DFT results

## monoclinic Y₂ScHfP₄ in P2/m, no. 10
r2SCAN results
reflectivity at 450 nm: 40 %
reflectivity at 550 nm: 38 %
reflectivity at 633 nm: 34 %
reflectivity at 650 nm: 33 %

## tetragonal YRh₄In₃ in P4/mmm, no. 123
r2SCAN results
shortest Rh–In bond length: 2.77 Å
shortest Y–Rh bond length: 2.87 Å

## amorphous 49.5In₂O₃–33.9Ga₂O₃–16.5HfO₂ (mol%)
r2SCAN+rVV10 results
remark: a learned potential made the glass
dielectric constant (electronic part): 4.13
ε_static: 14.9

## Ba2CaMg9 in R-3m
r2SCAN results
g(EF): 0.73 per eV per atom

## C13H17ClN4O in P-1
r2SCAN+rVV10 results
energy above hull (E_hull): 174 meV per atom
cohesive energy per atom: 4.71 eV per atom
crystal density: 1.35 g/cm^3

## tetragonal Pt₅ZnP in P4/mmm, no. 123
PBEsol with spin–orbit coupling results
ħω_p: 3.7 eV
root mean square electron velocity on the Fermi surface: 0.40 ×10⁶ m/s
DOS at EF summed over both spin channels: 0.48 per eV per atom
λep: 0.32
λtr: 0.33
λtr-weighted median phonon energy: 11 meV

## cubic Sr₂RuH₆ in Fm3̄m, no. 225, temperature: 300 K
r2SCAN results
CV per unit volume: 1.69 MJ/(m³ K)
heat-capacity-weighted anharmonic linewidth-to-frequency ratio in percent: 1.5

## tetragonal La₈Ir₅Pt in I4̄, no. 82
r2SCAN results
remark: metallic, and in good metals electrons carry most of the heat
Pugh's ratio B/G: 3.71
vl: 3.05 km s⁻¹
S-wave velocity VS: 1.36 km s⁻¹
vm: 1.54 km s⁻¹
characteristic Debye temperature Θ: 154 K
minimum phonon thermal conductivity: 0.36 W/m-K

## K2SrTiO4 in Pmn21
r2SCAN results
hole effective mass along the b axis: 12 m₀
effective mass of holes in the a direction: 15 m₀
hole effective mass along c: 35 m₀

## monoclinic BaHBrCl in Pm, no. 6, +0.5% isotropic strain within the (001) plane
HSE06 results
theoretical minimum direct energy gap: 6.293 eV

## Rh2Si on Si(111), with segregated Au
r2SCAN results
interfacial energy: 0.20 J/m²

## CaAg8Zn2 in C2/m
r2SCAN results
shortest Ag–Zn bond length: 2.71 Å
shortest Ca–Ag bond length: 2.93 Å

## monoclinic CaLuAgTe₃ in P2₁/m, no. 11
an optimally tuned hybrid with spin-orbit coupling results
theoretical E_gap: 1.37 eV

## tetragonal ZrNbGe in P4/nmm, no. 129
MACE-MPA-0 (machine-learned potential) results
GH: 61.91 GPa
E_VRH: 164.0 GPa
C11: 208.0 GPa
C12: 187.3 GPa
C13: 86.41 GPa
C33: 269.0 GPa

## (112) tetragonal SrCaNi₂O₄ surface in I4/mmm, no. 139
r2SCAN results
WF: 4.36 eV

## trigonal Sc₄In₂O₉ in P3̄c1, no. 165, Cr dopant on a Sc site (Cr_{Sc})
HSE06 results
triple donor level (+2/+3) above Ev: 0.41 eV
triple donor level (+2/+3) below Ec: 5.01 eV
double donor level (+1/+2) above Ev: 0.82 eV
double donor level (+1/+2) below Ec: 4.61 eV
donor level (0/+1) above Ev: 1.47 eV
donor level (0/+1) below Ec: 3.96 eV

## molybdenum (110)/strontium stannate (001)
r2SCAN+rVV10 results
remark: this method failed a lab check: work of separation
work of separation: 3.27 J/m²

## monoclinic Tl₂CeS₃ in C2/m, no. 12
r2SCAN+rVV10 results
Pugh's ratio B/G: 2.39
vl: 3.12 km s⁻¹
S-wave velocity VS: 1.62 km s⁻¹
vm: 1.81 km s⁻¹
characteristic Debye temperature Θ: 179 K
minimum phonon thermal conductivity: 0.39 W/m-K

## (112̄0) trigonal MgHgBeS₃ surface in P3m1, no. 156, 3.9 Å slab
HSE06@PBE results
theoretical E_gap: 3.49 eV

## CrVO4-type InPO₄ in Cmcm, no. 63, C dopant on an O site (C_{O}), 8f (0, 0.25, 0.06), growth conditions giving the lowest defect formation energy
r2SCAN with HSE06 band edges results
E_form at the VBM (q = +2): -0.28 eV
E_form at the VBM (q = +1): 1.35 eV
E_form at the VBM (q = -1): 7.71 eV
E_form at the VBM (q = -2): 11.83 eV

## tetragonal Ni₆SnSb in P4/mmm, no. 123
r2SCAN results
atomic volume: 12.5 A^3/atom

## P2O5 in Fdd2, (111) surface
r2SCAN+rVV10 results
remark: may be polar
surface energy γ: 1.07 J/m²

## orthorhombic Pd₂RhTe₂ in Ibam, no. 72
r2SCAN results
atomic volume: 19.5 A^3/atom

## monoclinic Y₆CoSe₅ in C2/m, no. 12
r2SCAN results
Y 4d PDOS per atom integrated over occupied states: 2.1
Co 3d PDOS per atom integrated over occupied states: 7.9
Co 3d-band center vs. EF (occupied states): -1.82 eV
Se 4p PDOS per atom integrated over occupied states: 4.7
Se 4p-band center vs. EF (occupied states): -4.58 eV